DFT results

| Compound | Space group | Theory | Result |
|---|---|---|---|
| TiW3N2 | Imm2 | AM05 | volume of the unit cell (Z = 2) 141.4 Å³ |
| monoclinic GeSn3O8 | C2/m, No. 12 | GGA-PBEsol | volume of the unit cell (24 atoms) 274.8 Å³ |
| tetragonal YPd6Zn | P4/mmm, No. 123 | AM05 | volume of the unit cell 123.6 Å³; number of formula units Z 1 |
| trigonal Lu2HgO2Cl4 | P-3m1, No. 164 | r²SCAN | volume of the unit cell (9 atoms) 192.2 Å³ |
| rhombohedral BaAu3Si | R3m, No. 160 | r²SCAN | volume of the unit cell (hexagonal axes, 15 atoms) 350.0 Å³ |
| Rb4ZnP2 | R-3m | MACE-MPA-0 (machine-learned potential) | volume of the unit cell (hexagonal axes, Z = 3) 819.9 Å³ |
| monoclinic Lu16Zr15SiO56 | Cm, No. 8 | r²SCAN | volume of the unit cell (Z = 2) 2733 Å³ |
| Li2WS4 | I-4 | DFT-LDA | volume of the unit cell (Z = 2) 290.2 Å³ |
| hexagonal Hf3Zr2Ge3 | P6_3/mcm, No. 193 | r²SCAN | volume of the unit cell 309.0 Å³; number of formula units Z 2 |
| Ba3Sn2O7 | I4/mmm | r²SCAN | volume of the unit cell (Z = 2) 371.2 Å³ |
| Na2MoO4 | Fd-3m | r2SCAN+rVV10 | volume of the unit cell 732.5 Å³; number of atoms in the cell 56 |
| tetragonal Ga2Al4Sb3As3 | P-4m2, No. 115 | r2SCAN+rVV10 | volume of the unit cell (Z = 1) 306.8 Å³ |
| tetragonal CsCuC2 | P4_2/mmc, No. 131 | BLYP+D3(BJ) | volume of the unit cell 221.7 Å³; number of atoms in the cell 8 |
| NaRu3P3 | I4/mmm | r2SCAN+rVV10 | volume of the unit cell 445.8 Å³; number of atoms in the cell 28; volume per atom 15.92 Å³ |
| CaPd3B | Pm-3m | HISS | volume of the unit cell 77.86 Å³; number of formula units Z 1; volume per atom 15.57 Å³ |
| GaAl3O6 | R3 | DFT-LDA | volume of the unit cell (hexagonal axes, 30 atoms) 259.0 Å³ |
| MgCu2-type LuAl2 | - | vdW-DF2 | volume of the unit cell (24 atoms) 476.6 Å³ |
| PtIn2Te5 | P-3m1 | r2SCAN+rVV10 | volume of the unit cell (8 atoms) 226.3 Å³; volume per atom 28.29 Å³ |
| hexagonal ZrTiInC | P6_3mc, No. 186 | GGA-PBEsol | volume of the unit cell 130.5 Å³; number of formula units Z 2; volume per atom 16.31 Å³ |
| SnPbSSe | Pmmn | AM05+SOC | volume of the unit cell 208.1 Å³; number of atoms in the cell 8 |
| rhombohedral PdNiCu2 | R-3m, No. 166 | SevenNet-l3i5 (machine-learned potential) | volume of the unit cell (hexagonal axes, Z = 3) 151.8 Å³ |
| Co5Ir3P4 | P-42m | r²SCAN | volume of the unit cell (Z = 1) 149.4 Å³ |
| tetragonal Cu2HgPbS4 | I-42m, No. 121 | HSE | volume of the unit cell 356.1 Å³; number of atoms in the cell 16 |
| monoclinic YGaN2 | C2/m, No. 12 | GGA-PBEsol | volume of the unit cell 293.5 Å³; number of atoms in the cell 24 |